Pnma YScO3(100) on Fm-3m CaF2(110) | r²SCAN+rVV10 with HSE06 band edges | hole barrier from YScO3 into CaF2 3.58 eV | electron barrier from CaF2 into YScO3 0.385 eV